DFT results

LDA run on Cd2Be2SeTe3 (P3m1) finished: unit cell volume (8 atoms) = 204.2 Å³, volume per atom = 25.52 Å³
r²SCAN run on ZrPb2GeO6 (Amm2) finished: unit cell volume (Z = 2) = 275.1 Å³